DFT results

- SnZnSSe (P3m1): rev-vdW-DF2 cell volume 207.9 Å³, number of formula units Z 2
- InAl(BO3)2 (R-3): r²SCAN cell volume V (hexagonal axes) 273.9 Å³, number of formula units Z 3
- Co2ScAl3O8 (P4332): r2SCAN+U unit cell volume 563.4 Å³, number of formula units Z 4
- SnGe3C2 (Cm): r²SCAN unit cell volume (12 atoms) 197.6 Å³
- C16H48Ge4Tl2P2 (P-1): HSE06+D3 cell volume V 752.7 Å³, number of atoms in the cell 72, volume per atom 10.45 Å³
- ScNbO4 (Pnc2): r²SCAN unit cell volume 140.8 Å³, number of atoms in the cell 12
- Y2O (P-3m1): SCAN+rVV10 volume of the unit cell (3 atoms) 61.15 Å³
- NaCl-type CaTe: PBEsol cell volume V (Z = 4) 250.0 Å³
- Fr2CuI4 (P2_1/m): r2SCAN+rVV10 unit-cell volume 613.9 Å³, number of atoms in the cell 14
- LiCaAs (P6_3/mmc): r2SCAN+rVV10 unit-cell volume (Z = 2) 122.6 Å³
- Ti2NiH2 (I4/mmm): r²SCAN cell volume V 96.05 Å³, number of atoms in the cell 10
- Zr5Sn4 (P6_3/mcm): r²SCAN cell volume 402.0 Å³, number of atoms in the cell 18
- LuScO3 (R-3): r²SCAN conventional cell volume (hexagonal axes) 378.0 Å³, number of atoms in the cell 30, volume per atom 12.60 Å³
- TiMnRhSn (F-43m): r²SCAN cell volume (Z = 4) 252.5 Å³
- K3CuO2F2 (Immm): r2SCAN+rVV10 volume of the conventional unit cell 546.9 Å³, number of formula units Z 4
- Na5V2O6 (P-31m): PBE+U unit-cell volume 172.1 Å³, number of formula units Z 1